hexagonal Na₂ZnTaO₄ in P6̄m2 by PBE → cell volume V (8 atoms) 115.3 Å³